Compound	Space group	Method	Magnetic hardness parameter √(K/(μ₀M_s²))	Theoretical maximum energy product [kJ/m³]	Spin magnetization [T]
MnMgLaGe2	I-4m2	r²SCAN+SOC	0.83	32	0.40
MgNi14Ir	Amm2	r²SCAN+SOC	0.80	86	0.66